We ran r2SCAN+rVV10 on Al$_{2}$BaSe$_{4}$ (Cccm) (for T = 600 K) and found that its frequency at 50% cumulative lattice thermal conductivity is 41 1/cm and its frequency at 90% cumulative lattice thermal conductivity is 159 1/cm.

When BaFeSe$_{2}$O$_{8}$ (P$\bar{1}$) (for T = 300 K) is calculated with r2SCAN+U, the frequency at 50% cumulative lattice thermal conductivity is 50 1/cm and the frequency at 90% cumulative lattice thermal conductivity is 168 1/cm.